{"formula": "Hf2TiS6", "sg": "P-31m", "xc": "r2SCAN+rVV10", "unit cell volume (Z = 1) [Å³]": 192.3}
{"formula": "Ba2AgCd2V3O12", "sg": "I41/acd", "xc": "r2SCAN", "unit cell volume (Z = 8) [Å³]": 2362}
{"formula": "InTe", "sg": "C2/m", "xc": "r2SCAN+rVV10", "unit cell volume [Å³]": 851.0, "number of atoms in the cell": 24}
{"formula": "YbNi3", "sg": "R-3m", "xc": "r2SCAN", "unit cell volume (hexagonal axes) [Å³]": 498.6, "number of atoms in the cell": 36, "volume per atom [Å³]": 13.85}
{"formula": "Ba6CuAg", "sg": "P-31c", "xc": "r2SCAN", "unit cell volume [Å³]": 863.0, "number of formula units Z": 2}
{"formula": "1T-HfSe2", "sg": "P-3m1", "xc": "r2SCAN+rVV10", "unit cell volume [Å³]": 75.58, "number of formula units Z": 1, "volume per atom [Å³]": 25.19}
{"formula": "Ce2CoNiN", "sg": "P4/mmm", "xc": "SevenNet-l3i5 (machine-learned potential)", "unit cell volume [Å³]": 87.23, "number of atoms in the cell": 5}
{"formula": "Au2CoSn", "sg": "P4mm", "xc": "LDA", "unit cell volume (4 atoms) [Å³]": 64.92}
{"formula": "YCu3P2", "sg": "P-3m1", "xc": "r2SCAN", "unit cell volume (6 atoms) [Å³]": 89.34}
{"formula": "PbGeSiS6", "sg": "P2", "xc": "LDA", "remark": "doubtful: it relaxed to a cell whose proportions differ from the given one's by over 8%", "unit cell volume [Å³]": 269.0, "number of atoms in the cell": 9}
{"formula": "Zr2VCu3", "sg": "R-3m", "xc": "PET-OMat-S (machine-learned potential)", "unit cell volume (hexagonal axes) [Å³]": 281.3, "number of atoms in the cell": 18, "volume per atom [Å³]": 15.63}
{"formula": "MgZn2O3", "sg": "P3m1", "xc": "PBEsol", "unit cell volume (Z = 1) [Å³]": 70.84}
{"formula": "CoNi3Ag2", "sg": "P3m1", "xc": "PBEsol", "unit cell volume (Z = 1) [Å³]": 75.51}
{"formula": "Ta2Ag", "sg": "P-3m1", "xc": "EAM (force field)", "remark": "doubtful: it relaxed to a cell whose proportions differ from the given one's by over 8%", "unit cell volume (3 atoms) [Å³]": 54.71}
{"formula": "Co2PtAl4", "sg": "Imm2", "xc": "PBEsol", "unit cell volume (Z = 2) [Å³]": 184.5}
{"formula": "Pd5Zn", "sg": "C2/m", "xc": "HISS", "unit cell volume [Å³]": 176.5, "number of formula units Z": 2}
{"formula": "wolframite-type ScTaO4", "xc": "PET-MAD-S 1.6 (machine-learned potential)", "unit cell volume (Z = 2) [Å³]": 139.5}
{"formula": "Rb2ZnNiCl6", "sg": "P-3m1", "xc": "PBEsol", "unit cell volume [Å³]": 244.3, "number of formula units Z": 1, "volume per atom [Å³]": 24.43}
{"formula": "LaIrSiP", "sg": "P4/nmm", "xc": "PBEsol", "unit cell volume [Å³]": 155.2, "number of formula units Z": 2}
{"formula": "Nb11Fe", "sg": "Immm", "xc": "SevenNet-0 (machine-learned potential)", "unit cell volume [Å³]": 425.4, "number of formula units Z": 2}
{"formula": "B20 FeSi", "xc": "r2SCAN", "unit cell volume [Å³]": 85.35, "number of formula units Z": 4}
{"formula": "2H-AlP", "xc": "PBE", "unit cell volume [Å³]": 83.44, "number of atoms in the cell": 4}
{"formula": "GeCSi6", "sg": "R3", "xc": "PET-OMat-S (machine-learned potential)", "unit cell volume (hexagonal axes) [Å³]": 388.8, "number of atoms in the cell": 24}
{"formula": "Rb3Np2ZrS6", "sg": "C2/m", "xc": "r2SCAN+rVV10", "unit cell volume (Z = 2) [Å³]": 644.2, "volume per atom [Å³]": 26.84}
{"formula": "MnMoTeO6", "sg": "P21212", "xc": "r2SCAN+U+rVV10", "unit cell volume (18 atoms) [Å³]": 239.6}
{"formula": "Al6W5Ru", "sg": "Immm", "xc": "PBEsol", "unit cell volume [Å³]": 359.9, "number of atoms in the cell": 24, "volume per atom [Å³]": 14.99}
{"formula": "C8H24N6NiO4", "sg": "P-1", "xc": "rVV10", "unit cell volume (43 atoms) [Å³]": 343.8}
{"formula": "Ti4MoCo", "sg": "P3m1", "xc": "r2SCAN", "unit cell volume (Z = 1) [Å³]": 92.22}
{"formula": "GaSi5", "sg": "P-3m1", "xc": "r2SCAN", "unit cell volume (Z = 12) [Å³]": 1447, "volume per atom [Å³]": 20.10}
{"formula": "La2Mg3Ag", "sg": "Pmm2", "xc": "r2SCAN", "unit cell volume [Å³]": 162.3, "number of atoms in the cell": 6, "volume per atom [Å³]": 27.05}
{"formula": "La6Ir4Ag", "sg": "Cmcm", "xc": "r2SCAN", "unit cell volume (Z = 4) [Å³]": 1251}
{"formula": "WTi3S3Se5", "sg": "Pm", "xc": "vdW-DF", "unit cell volume (Z = 1) [Å³]": 276.5}